Simulation summary

When Ir4ZrMg3 (space group Im-3m, cubic) is calculated with DFT (PBEsol), the B0 is 176 GPa.
We ran a dielectric-dependent hybrid with spin–orbit coupling on β-Al0.5Ga1.5O3/β-AlGaO3 on β-AlGaO3(001) and found that its conduction-band offset (β-AlGaO3 minus β-Al0.5Ga1.5O3) is 0.532 eV, its theoretical band gap of β-Al0.5Ga1.5O3 is 5.66 eV and its theoretical band gap of β-AlGaO3 is 6.35 eV.
When ZnMoO4 (space group C2/c) is calculated with r²SCAN+rVV10 shifted to the HSE06 gap, the RI (long-wavelength limit) is 2.25, the electronic contribution to the dielectric constant is 5.04, the real part of the complex refractive index at 589 nm is 2.33, the long-wavelength birefringence is 0.303, the Δn at 589 nm is 0.343 and the V-number is 21.
When SnIn4Se8 (space group R3m, rhombohedral) is calculated with r²SCAN+rVV10, the mean atomic volume is 26.9 Å3/atom.
We ran r²SCAN+rVV10 on amorphous Si10Ge6Te49Se35 (remark: a learned potential made the glass; the alloy has partly unmixed; its conductivities tend to be high) and found that its Cahill-Watson-Pohl minimum thermal conductivity at T = 300 K is 0.23 W/m·K, its high-T Cahill-Watson-Pohl minimum thermal conductivity is 0.23 W/m·K, its longitudinal speed of sound is 2.12 km s⁻¹ and its transverse sound speed cT is 1.14 km s⁻¹.
When Cr2AgO6 (space group P-1, triclinic) is calculated with r²SCAN+U, the heat of formation is -1.41 eV per atom.
When BiBa4S2 (space group Cmcm, orthorhombic) is calculated with r²SCAN+rVV10, the stiffness matrix element C11 is 64.3 GPa, the stiffness matrix element C12 is 24.5 GPa, the stiffness matrix element C13 is 19.9 GPa, the stiffness matrix element C22 is 45.1 GPa, the stiffness matrix element C23 is 23.2 GPa and the stiffness matrix element C33 is 51.5 GPa.
We ran r²SCAN+rVV10 on Pm-3m TmTl(110) on Im-3m W(110) and found that its work of separation is 3.40 J m-2, its shortest interfacial contact distance is 2.91 angstrom and its Φ(TmTl) − Φ(W) is -1.06 eV.